Task: estimate the r²SCAN+rVV10 result for Zn<sub>26.2</sub>In<sub>19</sub>O<sub>54.8</sub> glass (remark: a learned potential made the glass).
Answer: phonon heat capacity C<sub>v</sub>(100 K) in the harmonic approximation 0.199 J/g·K, phonon heat capacity C<sub>v</sub>(150 K) in the harmonic approximation 0.283 J/g·K, phonon heat capacity C<sub>v</sub>(200 K) in the harmonic approximation 0.346 J/g·K, phonon heat capacity C<sub>v</sub>(250 K) in the harmonic approximation 0.390 J/g·K, phonon heat capacity C<sub>v</sub>(300 K) in the harmonic approximation 0.421 J/g·K and phonon heat capacity C<sub>v</sub>(400 K) in the harmonic approximation 0.459 J/g·K

Q: What does r²SCAN+rVV10 with HSE06 band edges give for Fm-3m CaTe(100) on Fd-3m Si(110), fit 4?
A: The barrier height for holes going from the film to the substrate is -1.20 eV and the barrier height for electrons going from the substrate to the film is -0.295 eV.

Q: What does HSE06 give for KNaGa2O4 (C2)?
A: The calculated bandgap is 4.54 eV.

Q: What does r2SCAN give for cristobalite-type BAsO<sub>4</sub>?
A: The elastic tensor component C<sub>16</sub> is 0.1 GPa.

Q: What does HSE06 give for Cs<sub>2</sub>LiAsI<sub>6</sub> (Fm-3m)?
A: The calculated E<sub>g</sub> (direct) is 2.49 eV, the calculated band gap including spin-orbit coupling is 1.89 eV and the calculated spin-orbit-corrected direct band-gap energy is 2.19 eV.

Q: What does r2SCAN give for a β-CdP<sub>2</sub>(103) slab (P4<sub>3</sub>2<sub>1</sub>2) (outermost layer P, subsurface Cd, from the bulk band edges)?
A: The surface EA is 3.71 eV.

Task: estimate the r²SCAN+rVV10 result for WMo3Se8 (P-6m2) (at 600 K).
Answer: phonon thermal conductivity (κ<sub>ph</sub>) 17 W/(m·K), isotope-pure lattice thermal conductivity (LTC) 17 W/(m·K), lattice thermal conductivity including grain-boundary scattering (100 nm grains) 9.7 W/(m·K), thermal diffusivity of the lattice 8.5 mm²/s, ρc_v 1.96 MJ/(m³ K) and heat-capacity-weighted phonon–phonon linewidth in per cent of frequency 0.61

Q: What does r2SCAN give for Rb2Zn3AcF12 (R-3m)?
A: The EFG tensor eigenvalue V<sub>zz</sub> for Rb is -0.11 ×10²¹ V/m², the rubidium electric field gradient (EFG) asymmetry parameter is 0.00, the Rb quadrupolar coupling magnitude is 0.349 MHz, the highest nuclear quadrupole resonance frequency of rubidium is 0.175 MHz, the EFG tensor eigenvalue V<sub>zz</sub> for Zn is -2.02 ×10²¹ V/m² and the zinc electric field gradient (EFG) asymmetry parameter is 0.24.

Task: estimate the r²SCAN+rVV10 result for Rb3Ho2YS6 (C2/m).
Answer: EFG tensor eigenvalue V<sub>zz</sub> for Y 2.25 ×10²¹ V/m² and yttrium electric field gradient (EFG) asymmetry parameter 0.00

Q: What does BLYP give for BaAg2MoS4 (I222) (remark: not the ground state)?
A: The average DOS within approximately ±0.2 eV of the Fermi level is 0.208 states/eV per atom, the electron spin polarization in an energy window around E<sub>F</sub> is 48.29 % and the max. atomic spin moment m<sub>s</sub> is 1.313 μ_B.

Q: What does r2SCAN give for Nb<sub>6</sub>MoRh (I4/mmm)?
A: The ħω_p is 5.58 eV, the rms electron group velocity at E<sub>F</sub> is 5.76 ×10⁵ m/s, the bulk resistivity × electron mean free path is 10.0 ×10⁻¹⁶ Ω m², the smallest principal plasma frequency is 4.41 eV, the largest principal plasma frequency is 6.08 eV and the best-axis ρλ is 8.45 ×10⁻¹⁶ Ω m².

Q: What does G0W0@r²SCAN give for TiNiPd<sub>2</sub> (Cmcm) (start: r²SCAN)?
A: The excited-electron lifetime at 2 eV from one-shot GW is 4.1 fs, the electron inelastic mean free path λ at 2 eV in the G0W0 approximation is 1.1 nm, the G0W0 quasiparticle lifetime of holes 2 eV below the Fermi level is 6.9 fs, the G0W0 hole inelastic mean free path at 2 eV is 1.1 nm and the electron inelastic mean free path λ at 5 eV in the G0W0 approximation is 0.9 nm.